{"compound": "SiC(110) (F-43m)/pyrochlore Lu2Sn2O7(110)", "method": "r2SCAN+rVV10", "work per unit area to separate the interface into two free surfaces [J/m2]": 1.54, "minimum atom–atom distance between film and substrate [Å]": 1.68, "interfacial dipole shift [eV]": 1.44}
{"compound": "HfO2(100) (polar orthorhombic hafnia structure)/Hf(0001) interface", "method": "r2SCAN+rVV10", "remark": "this method failed a lab check: a work of adhesion's change between two substrates", "reversible work per unit area to separate the interface into two free surfaces [J/m2]": 2.50, "W_adh (upper limit 2 × metal surface energy) [J/m2]": 2.50, "contact angle (CA) [degrees]": 81.1}
{"compound": "SnO2(110) (rutile structure)/Ru(0001) interface", "method": "r2SCAN+rVV10", "remark": "this method failed a lab check: a work of adhesion's change between two substrates", "reversible work per unit area to separate the interface into two free surfaces [J/m2]": 2.15, "W_adh (upper limit 2 × metal surface energy) [J/m2]": 2.15, "contact angle (CA) [degrees]": 110}
{"compound": "orthorhombic ZrGe2(001)/TiSi2(111) (Fddd)", "method": "r2SCAN+rVV10", "work per unit area to separate the interface into two free surfaces [J/m2]": 1.77, "minimum atom–atom distance between film and substrate [Å]": 2.40, "contact potential difference (CPD) [eV]": -0.254}
{"compound": "tetragonal HfO2(001)/tetragonal InGaP2(001) [zincblende (100)]", "method": "r2SCAN+rVV10", "work per unit area to separate the interface into two free surfaces [J/m2]": 0.61, "minimum atom–atom distance between film and substrate [Å]": 1.94, "interfacial dipole shift [eV]": -0.44}
{"compound": "hexagonal GaS(0001)/cubic BeSe(111)A", "method": "r2SCAN+rVV10", "work per unit area to separate the interface into two free surfaces [J/m2]": 0.336, "minimum atom–atom distance between film and substrate [Å]": 2.60, "interfacial dipole shift [eV]": -0.902}
{"compound": "R-3m NaLuS2(10-14) on I-42d CuInSe2(110)", "method": "r2SCAN+rVV10", "work per unit area to separate the interface into two free surfaces [J/m2]": 0.562, "minimum atom–atom distance between film and substrate [Å]": 2.32, "interfacial dipole shift [eV]": -1.06}
{"compound": "pyrochlore Gd2Sn2O7(110)/cubic TiPtGe(110)", "method": "r2SCAN+rVV10", "work per unit area to separate the interface into two free surfaces [J/m2]": 1.80, "minimum atom–atom distance between film and substrate [Å]": 1.84, "interfacial dipole shift [eV]": -0.85}
{"compound": "B2 ErMg(111)/InSe(0001) (P63/mmc)", "method": "r2SCAN+rVV10", "remark": "this method failed a lab check: work of separation", "work per unit area to separate the interface into two free surfaces [J/m2]": 2.63}
{"compound": "hexagonal Hf(10-10)/tetragonal Co2B(101)", "method": "r2SCAN+rVV10", "work per unit area to separate the interface into two free surfaces [J/m2]": 5.15, "minimum atom–atom distance between film and substrate [Å]": 2.31, "contact potential difference (CPD) [eV]": -0.569}
{"compound": "SiC(110) (F-43m)/tetragonal ZnSnAs2(110)", "method": "r2SCAN+rVV10", "work per unit area to separate the interface into two free surfaces [J/m2]": 1.66, "minimum atom–atom distance between film and substrate [Å]": 2.07, "interfacial dipole shift [eV]": 0.307}
{"compound": "tetragonal AgYTe2(001)/cubic Ho2O3(100)", "method": "r2SCAN+rVV10", "work per unit area to separate the interface into two free surfaces [J/m2]": 1.63, "minimum atom–atom distance between film and substrate [Å]": 2.02, "interfacial dipole shift [eV]": 3.36}
{"compound": "orthorhombic GeS(100)/cubic SnTe(100)", "method": "r2SCAN+rVV10", "work per unit area to separate the interface into two free surfaces [J/m2]": 0.43, "minimum atom–atom distance between film and substrate [Å]": 3.40, "interfacial dipole shift [eV]": 0.00}
{"compound": "cubic VN(100)/fcc Pt(100), lattice match 3", "method": "r2SCAN+rVV10", "work per unit area to separate the interface into two free surfaces [J/m2]": 2.80, "minimum atom–atom distance between film and substrate [Å]": 2.13, "contact potential difference (CPD) [eV]": -2.25}
{"compound": "monoclinic YNbO4(010)/trigonal La2O3(0001)", "method": "r2SCAN+rVV10", "work per unit area to separate the interface into two free surfaces [J/m2]": 1.18, "minimum atom–atom distance between film and substrate [Å]": 2.24, "interfacial dipole shift [eV]": 0.67}
{"compound": "orthorhombic RuP2(101)/monoclinic Ba2ZnO3(001)", "method": "r2SCAN+rVV10", "work per unit area to separate the interface into two free surfaces [J/m2]": 1.28, "minimum atom–atom distance between film and substrate [Å]": 1.65, "interfacial dipole shift [eV]": 2.43}
{"compound": "rhombohedral BaTiF6(01-12)/orthorhombic P2O5(100)", "method": "r2SCAN+rVV10", "work per unit area to separate the interface into two free surfaces [J/m2]": 0.405, "minimum atom–atom distance between film and substrate [Å]": 2.65, "interfacial dipole shift [eV]": 0.0388}
{"compound": "P-3m1 PtSe2(0001) on Fm-3m La(111)", "method": "r2SCAN+rVV10", "work per unit area to separate the interface into two free surfaces [J/m2]": 2.28, "minimum atom–atom distance between film and substrate [Å]": 3.01, "contact potential difference (CPD) [eV]": 1.56}
{"compound": "tetragonal Sn(110)/α-Ti3SiC2(0001)", "method": "r2SCAN+rVV10", "work per unit area to separate the interface into two free surfaces [J/m2]": 3.14, "minimum atom–atom distance between film and substrate [Å]": 2.77, "contact potential difference (CPD) [eV]": -0.288}
{"compound": "cubic HfN(100)/tetragonal Rb2HgO2(001)", "method": "r2SCAN+rVV10", "remark": "this method failed a lab check: work of separation", "work per unit area to separate the interface into two free surfaces [J/m2]": 1.53}
{"compound": "rhombohedral BaTiF6(11-20)/tetragonal CuGaS2(101)", "method": "r2SCAN+rVV10", "work per unit area to separate the interface into two free surfaces [J/m2]": 0.222, "minimum atom–atom distance between film and substrate [Å]": 2.01, "interfacial dipole shift [eV]": -0.972}
{"compound": "tetragonal Sn(101)/rhombohedral KPrO2(10-14), lattice match 3", "method": "r2SCAN+rVV10", "remark": "this method failed a lab check: work of separation", "work per unit area to separate the interface into two free surfaces [J/m2]": 0.645}
{"compound": "ZrO2(001) (tetragonal zirconia structure)/CuAu(101) interface", "method": "r2SCAN+rVV10", "remark": "this method failed a lab check: a work of adhesion's change between two substrates", "reversible work per unit area to separate the interface into two free surfaces [J/m2]": 0.81, "W_adh (upper limit 2 × metal surface energy) [J/m2]": 0.81, "contact angle (CA) [degrees]": 115}
{"compound": "hexagonal Ti5Si3(10-10)/tetragonal GeO2(100)", "method": "r2SCAN+rVV10", "remark": "this method failed a lab check: work of separation", "work per unit area to separate the interface into two free surfaces [J/m2]": 4.77}